Calculated properties

Calculations on a neutral Cu-on-Pd antisite (next to 6 Cu, 3 In and 3 Pd) in Pd4Cu3In2 [C2/m] (36-atom cell) with PBEsol yield a density of states within about 0.4 eV of the Fermi level of 0.354 states/eV per atom.
Calculations on MgSnPAs [#9] with r2SCAN yield a formation energy of -0.42 eV/atom.
With r2SCAN, we obtain for Ga replacing C (site 1 of 2) in K3ReC4N4O2 [#2] (1 in 8) a theoretical gap between filled and empty levels of 1.452 eV.
Calculations on MnPdIrO6 [#163] with r2SCAN+U yield a magnetisation of 0.24 T and a spin polarisation at Fermi level of 100 %.
With HSE06, we obtain for CsKNaAs [P-3m1] a theoretical band gap of 0.94 eV.
With HSE06, we obtain for Cd4TeSe2S [#121] a theoretical least direct gap of 1.56 eV, a theoretical band gap with spin-orbit coupling of 1.42 eV and a theoretical least direct gap with spin-orbit coupling of 1.42 eV.
With r2SCAN shifted to the HSE06 gap, we obtain for ScPaGe2O8 [#119] a refractive index at 589 nm (across c) of 1.98 and a refractive index at 589 nm (along c) of 2.04.
Calculations on SrPt6P2 [Pa-3] with r2SCAN yield an interband ε2 (0.5 eV) of 67, an interband ε2 (0.75 eV) of 46, an interband ε2 (1 eV) of 34, an interband ε2 (1.25 eV) of 31, an interband ε2 (1.5 eV) of 28 and an interband ε2 (2 eV) of 18.
Calculations on Ba3Au2Ge2 [#71] with r2SCAN yield a states at Fermi level with spin-orbit coupling of 0.54 per eV per atom.
With r2SCAN+rVV10, we obtain for NaCaB5O6(OH)6·5H2O [#2] an electrons per atom (filled shells, H 1s) of 0.4, a band centre from the valence band top (filled shells, H 1s) of -6.41 eV, an electrons per atom (filled shells, B 2p) of 1.1, a band centre from the valence band top (filled shells, B 2p) of -5.04 eV, an electrons per atom (filled shells, O 2p) of 5.0 and a band centre from the valence band top (filled shells, O 2p) of -3.11 eV.
Calculations on Sc3GaTe2 [C2/m] with r2SCAN yield a mean interband ε2 from 800 to 2500 nm of 20.
Calculations on Al on Si's site in 6H-SiC [P63mc] (site 2a at 0 0 0) with DD-RSH-CAM (remark: further charges may be stable) yield a transition level above valence band (0/-1) of 0.69 eV and a transition level below conduction band (0/-1) of 2.46 eV. When SiC (6H, P63mc) is measured, the defect level above the valence band is 200 meV (for Al, acceptor, shallowest level) and the defect level above the valence band is 0.27 eV (for Al, acceptor, thermal ionisation energy).